When Ti$_{2}$AgAl (P4/mmm) is calculated with DFT (r2SCAN), the field gradient Vzz (Ti) is 1.69 ×10²¹ V/m², the field gradient's asymmetry (Ti) is 0.00, the quadrupole coupling size (Ti) is 10.1 MHz, the highest NQR line (Ti) is 2.17 MHz, the field gradient Vzz (Ag) is -6.66 ×10²¹ V/m² and the field gradient's asymmetry (Ag) is 0.00.
We ran r2SCAN+rVV10 on C2H2KN5O2 (P21/c) and found that its field gradient Vzz (K) is -1.11 ×10²¹ V/m², its field gradient's asymmetry (K) is 0.33, its quadrupole coupling size (K) is 1.62 MHz and its highest NQR line (K) is 0.826 MHz.
We ran DFT (r2SCAN) on Y$_{2}$Cu$_{3}$AuGa$_{4}$ (P$\bar{4}$m2) and found that its field gradient Vzz (Y) is 2.73 ×10²¹ V/m² and its field gradient's asymmetry (Y) is 0.18.
We ran DFT (r2SCAN) on Zr$_{3}$FeGa$_{3}$Ge$_{2}$ (P$\bar{6}$2m) and found that its field gradient Vzz (Ga) is -8.87 ×10²¹ V/m², its field gradient's asymmetry (Ga) is 0.13, its quadrupole coupling size (Ga) is 36.7 MHz, its highest NQR line (Ga) is 18.4 MHz, its field gradient Vzz (Ge) is -7.50 ×10²¹ V/m² and its field gradient's asymmetry (Ge) is 0.00.
We ran DFT (r2SCAN) on MgPd4In3 (I4/mmm) and found that its field gradient Vzz (Mg) is 0.02 ×10²¹ V/m², its field gradient Vzz (Pd) is 0.43 ×10²¹ V/m², its field gradient's asymmetry (Pd) is 0.18, its quadrupole coupling size (Pd) is 6.82 MHz and its highest NQR line (Pd) is 2.03 MHz.
When Ag$_{3}$Au$_{7}$Al$_{2}$ (P$\bar{1}$) is calculated with DFT (r2SCAN), the field gradient Vzz (Al) is -2.29 ×10²¹ V/m², the field gradient's asymmetry (Al) is 0.22, the quadrupole coupling size (Al) is 8.12 MHz and the highest NQR line (Al) is 2.41 MHz.
When CaYPtZn (Amm2) is calculated with DFT (r2SCAN), the field gradient Vzz (Ca) is -1.68 ×10²¹ V/m², the field gradient's asymmetry (Ca) is 0.54, the quadrupole coupling size (Ca) is 1.66 MHz, the highest NQR line (Ca) is 0.345 MHz, the field gradient Vzz (Y) is 4.83 ×10²¹ V/m² and the field gradient's asymmetry (Y) is 0.98.
When NdMnGe (P4/nmm) is calculated with DFT (r2SCAN), the field gradient Vzz (Mn) is 0.10 ×10²¹ V/m², the field gradient's asymmetry (Mn) is 0.00, the quadrupole coupling size (Mn) is 0.762 MHz, the highest NQR line (Mn) is 0.229 MHz, the field gradient Vzz (Ge) is 1.91 ×10²¹ V/m² and the field gradient's asymmetry (Ge) is 0.00.
We ran DFT (r2SCAN) on LiFeVSe$_{3}$ (P2$_{1}$/m) and found that its field gradient Vzz (V) is -4.36 ×10²¹ V/m², its field gradient's asymmetry (V) is 0.48, its quadrupole coupling size (V) is 5.49 MHz and its highest NQR line (V) is 1.15 MHz.
When CaCu$_{2}$GaF$_{8}$ (C2/m) is calculated with r2SCAN+U, the field gradient Vzz (Ca) is 4.93 ×10²¹ V/m², the field gradient's asymmetry (Ca) is 0.43, the quadrupole coupling size (Ca) is 4.86 MHz, the highest NQR line (Ca) is 1.02 MHz, the field gradient Vzz (Cu) is 9.12 ×10²¹ V/m² and the field gradient's asymmetry (Cu) is 0.55.
We ran r2SCAN+U on BaNdCuO$_{2}$(BO$_{3}$) (P4bm) and found that its field gradient Vzz (Ba) is 8.02 ×10²¹ V/m², its field gradient's asymmetry (Ba) is 0.00, its quadrupole coupling size (Ba) is 45.8 MHz, its highest NQR line (Ba) is 22.9 MHz, its field gradient Vzz (Cu) is -10.2 ×10²¹ V/m² and its field gradient's asymmetry (Cu) is 0.09.
We ran DFT (r2SCAN) on Ca$_{3}$Ag$_{4}$In$_{4}$ (Immm) and found that its field gradient Vzz (In) is -5.59 ×10²¹ V/m², its field gradient's asymmetry (In) is 0.82, its quadrupole coupling size (In) is 104 MHz and its highest NQR line (In) is 16.4 MHz.